Simulation summary

cubic Bi$_{4}$Si$_{3}$O$_{12}$ (110)/rhombohedral MgTiO$_{3}$ (10$\bar{1}$4) interface; r²SCAN+rVV10 with HSE06 band edges; valence offset (film less substrate): 1.14 eV; conduction offset (film less substrate): 0.710 eV